Calculations on rhombohedral Y2Co17 with r2SCAN + spin-orbit coupling yield a spin magnetisation of 1.40 T. As measured, it has a saturation magnetisation of 1.26 T (Th2Zn17 type).

With r2SCAN + spin-orbit coupling, we obtain for MoFe14Al [Cmmm] a spin magnetisation of 2.09 T.

With r2SCAN + spin-orbit coupling, we obtain for Fe2Sb3As [Pm] a spin magnetisation of 0.09 T.

Calculations on Fe5Sb2 [Ibam] with r2SCAN + spin-orbit coupling yield a spin magnetisation of 1.48 T.